Calculated properties

1. Ni2Pt [Pnma]: r2SCAN number of 3d electrons per nickel atom in filled states 8.7, occupied Ni 3d band center relative to the Fermi level -2.22 eV, number of 5d electrons per platinum atom in filled states 9.0, occupied Pt 5d band center relative to the Fermi level -3.93 eV
2. monoclinic BiIrO4 [P2_1/c, no. 14]: r2SCAN formation energy per atom -1.01 eV/atom
3. tetragonal SrCuAgSb2 [I-4m2, no. 119]: r2SCAN+rVV10 Bader partial charge averaged over Sr sites 1.44 e, Bader partial charge averaged over Cu sites 0.00 e, Bader partial charge averaged over Ag sites -0.22 e, Bader partial charge averaged over Sb sites -0.61 e
4. MgAg12In3 [P4/mmm]: r2SCAN shear modulus 23.9 GPa, modulus of elasticity 65.9 GPa, Poisson ratio 0.38, calculated density 9.52 g/cm^3, bulk modulus of elasticity 91.5 GPa, elastic anisotropy (universal index) 3.3